First-principles data

With r2SCAN+rVV10, we obtain for C₁₄H₁₅NO₃S in P2₁, no. 4 an energy above hull of 211 meV/atom, a cohesive energy of 4.87 eV/atom and a density of 1.41 g/cm³.

Calculations on CsAc₂(IO₆)(O₂) in P2/m, no. 10 with r2SCAN yield an energy above hull of 13 meV/atom, a cohesive energy of 4.64 eV/atom, a density of 7.06 g/cm³ and a formation energy with spin-orbit coupling of -1.987 eV/atom.

With r2SCAN+rVV10, we obtain for SbF₅ in C2/c, no. 15 an energy above hull of 10 meV/atom, a cohesive energy of 3.63 eV/atom, a density of 4.35 g/cm³ and a formation energy with spin-orbit coupling of -2.421 eV/atom.

Calculations on C₁₂H₂₄B₂F₈GdNa₅O₂₁ in R32, no. 155 with r2SCAN+rVV10 yield an energy above hull of 116 meV/atom, a cohesive energy of 4.69 eV/atom and a density of 2.23 g/cm³.

With r2SCAN, we obtain for Na₄NpO₄(OH)₃·2H₂O in P-1, no. 2 an energy above hull of 1 meV/atom, a cohesive energy of 4.10 eV/atom, a density of 3.46 g/cm³ and a formation energy with spin-orbit coupling of -1.709 eV/atom.

Calculations on V2O3F3 in P1 with r2SCAN+U yield an energy above hull of 13 meV/atom and a density of 3.46 g/cm³.

With r2SCAN+U, we obtain for LaNiPoO6 in C2 an energy above hull of 47 meV/atom, a density of 6.69 g/cm³ and a formation energy with spin-orbit coupling of -1.647 eV/atom.

With r2SCAN+U, we obtain for YCrF₆ in Fm-3m, no. 225 an energy above hull of 47 meV/atom and a density of 3.12 g/cm³.

Calculations on Li₃Ho₂ErSe₆ in C2/m, no. 12 with r2SCAN (remark: 4f levels left out) yield an energy above hull of 0.0 meV/atom and a density of 6.02 g/cm³.

With r2SCAN+rVV10, we obtain for C₁₄H₁₂AgN₃O₅ in P-1, no. 2 an energy above hull of 353 meV/atom, a cohesive energy of 4.96 eV/atom and a density of 2.02 g/cm³.

With r2SCAN, we obtain for AgAlO₂ in P6₃/mmc, no. 194 an energy above hull of 0.0 meV/atom, a cohesive energy of 5.22 eV/atom and a density of 6.29 g/cm³.

Calculations on Mg₁₆MnAl₁₂ in R3m, no. 160 with r2SCAN yield an energy above hull of 35 meV/atom, a cohesive energy of 2.55 eV/atom and a density of 2.26 g/cm³.